crystal	symmetry	method	remark	result
CrO2	P42nm	DFT (PBE)	not the ground state	volume of the unit cell (6 atoms) 57.45 Å³; volume per atom 9.576 Å³
MoW$_{3}$Se$_{6}$Te$_{2}$	#25	PBE+D3(BJ)	-	volume of the unit cell (12 atoms) 250.9 Å³
Mg$_{3}$Pb$_{3}$Se$_{5}$Te	#156	DFT (PBEsol)	-	volume of the unit cell 394.7 Å³; number of formula units Z 1
LaNiZnGa	R3m	r2SCAN meta-GGA	-	volume of the unit cell (hexagonal axes, Z = 3) 237.7 Å³
ZnCdAsCl	#156	PBE+D3(BJ)	-	volume of the unit cell (4 atoms) 102.8 Å³
tetragonal TiCaO$_{3}$	-	r²SCAN+rVV10	-	volume of the unit cell 222.0 Å³; number of atoms in the cell 20
hexagonal WN	#187	DFT-LDA	-	volume of the unit cell 19.84 Å³; number of atoms in the cell 2
MoSe$_{2}$	#166	r²SCAN+rVV10	-	volume of the unit cell (hexagonal axes, Z = 3) 182.5 Å³
AuCeGe	#186	r2SCAN meta-GGA	-	volume of the unit cell (6 atoms) 138.1 Å³; volume per atom 23.02 Å³
Ru$_{4}$Mo$_{3}$W	#187	r2SCAN meta-GGA	-	volume of the unit cell (8 atoms) 117.1 Å³
Ir$_{4}$MoHf$_{5}$	#123	SevenNet-l3i5 (machine-learned potential)	-	volume of the unit cell (Z = 1) 179.6 Å³
scheelite-type PbWO4	I41/a	DFT (PBEsol)	-	volume of the unit cell 355.6 Å³; number of atoms in the cell 24
Hg$_{3}$Cd$_{3}$S$_{4}$Se$_{2}$	#1	PET-OMat-S (machine-learned potential)	-	volume of the unit cell 333.2 Å³; number of formula units Z 1
GdTeSe$_{2}$O	#129	HSE06 hybrid DFT	-	volume of the unit cell (10 atoms) 224.9 Å³
Ti$_{3}$S	#63	r2SCAN meta-GGA	-	volume of the unit cell (16 atoms) 240.3 Å³
Cu3SSe2	Cmcm	r2SCAN meta-GGA	-	volume of the unit cell (Z = 4) 443.9 Å³; volume per atom 18.49 Å³
Au$_{4}$HfSc	#123	DFT (PBEsol)	-	volume of the unit cell 107.3 Å³; number of formula units Z 1; volume per atom 17.88 Å³
LiCu3	R-3m	HISS	-	volume of the unit cell (hexagonal axes) 146.4 Å³; number of formula units Z 3; volume per atom 12.20 Å³
PbSi5C6	P31m	DFT (PBEsol)	-	volume of the unit cell (Z = 1) 138.1 Å³; volume per atom 11.51 Å³
C$_{14}$H$_{8}$Se$_{2}$	#14	r²SCAN+rVV10	-	volume of the unit cell 547.2 Å³; number of formula units Z 2
Be$_{2}$LiNaAs$_{2}$	#164	MACE-MPA-0 (machine-learned potential)	-	volume of the unit cell 103.2 Å³; number of formula units Z 1
Ga$_{3}$NbCr$_{4}$	#139	r2SCAN meta-GGA	-	volume of the unit cell 228.7 Å³; number of atoms in the cell 16
CuTi$_{5}$HfTe$_{2}$	#38	PET-OMAD-S (machine-learned potential)	-	volume of the unit cell (Z = 2) 318.7 Å³; volume per atom 17.71 Å³
FeAlB$_{2}$O$_{6}$	#148	r²SCAN+U	-	volume of the unit cell (hexagonal axes, Z = 3) 254.1 Å³; volume per atom 8.470 Å³
CaC$_{2}$-I	-	DFT (PBEsol)	-	volume of the unit cell (Z = 2) 92.38 Å³
Pt$_{8}$U$_{4}$CaSrBa$_{2}$	#35	r2SCAN meta-GGA	-	volume of the unit cell 809.0 Å³; number of formula units Z 2
C3Si5	I-42m	HSE06 hybrid DFT	-	volume of the unit cell (16 atoms) 197.6 Å³
Fe	#213	DFT (PBEsol)	-	volume of the unit cell 215.5 Å³; number of atoms in the cell 20
ZrNpAgS$_{4}$	#74	r2SCAN meta-GGA	-	volume of the unit cell (28 atoms) 680.4 Å³
Ni$_{5}$Si	#65	DFT (PBEsol)	-	volume of the unit cell (Z = 2) 124.2 Å³
PdIn$_{7}$Au$_{4}$	#215	OFR2	-	volume of the unit cell (12 atoms) 269.0 Å³
Au3IrOF4	C2	r2SCAN meta-GGA	-	volume of the unit cell (36 atoms) 547.2 Å³